First-principles data

According to WC, Li2 Sc1 Se4 Y1 (No. 10) has a cell volume V (Z = 1) of 169.4 Å³. At the r2SCAN level, Cs2 O4 Pt1 Rb2 (No. 12) shows a cell volume V (Z = 2) of 408.8 Å³ and a volume per atom of 22.71 Å³. At the r2SCAN+D4 level, Ge1 Te7 Y2 (No. 65) shows a cell volume V of 596.6 Å³ and a number of formula units Z of 2. At the optB88-vdW level, Al1 Ga1 S1 Te1 (No. 156) shows a cell volume V (4 atoms) of 106.2 Å³ and a volume per atom of 26.54 Å³. According to SevenNet-l3i5 (machine-learned potential), In3As2Sb (F222) has a cell volume V (24 atoms) of 765.1 Å³ and a volume per atom of 31.88 Å³. According to r2SCAN+D3(BJ), CH4N2Se (P21212) has a cell volume V (16 atoms) of 187.0 Å³. According to HSE12, Co3CuN (Pm-3m) has a cell volume V (Z = 1) of 53.16 Å³. According to r2SCAN, Ge4SSe3 (Pmmm) has a cell volume V of 172.5 Å³ and a number of formula units Z of 1. According to PBE+D3(BJ), TaVW2S8 (Pmm2) has a cell volume V (Z = 1) of 210.6 Å³. At the r2SCAN level, SrTaNO2 (Ima2) shows a cell volume V (20 atoms) of 263.1 Å³. At the PBEsol level, Pt2 Si2 U1 (No. 129) shows a cell volume V (Z = 2) of 168.9 Å³. At the HISS level, Ge2Si5C (Pmm2) shows a cell volume V of 141.7 Å³ and a number of formula units Z of 1. At the r2SCAN level, In3S2 (C2/m) shows a cell volume V of 248.2 Å³ and a number of atoms in the cell of 10. At the r2SCAN level, O3 Zn1 Zr1 (No. 148) shows a cell volume V (hexagonal axes, 30 atoms) of 349.8 Å³. According to r2SCAN, Al16 Ca7 Mg10 Te40 (No. 146) has a cell volume V (hexagonal axes) of 7093 Å³ and a number of atoms in the cell of 219. According to r2SCAN+rVV10, C8H6O4 (P21/c) has a cell volume V (Z = 2) of 326.5 Å³.